Formula	Space group	Functional	Remark	Average B-site bond length (first coordination sphere) [Å]
B7AlN4P4	P3m1	r2SCAN meta-GGA	doubtful: the result may have an error that comes from the set-up or the analysis	1.793